At the DFT-r2SCAN level, Pd3InC [#221] shows a net moment of 0.00 μB/formula unit.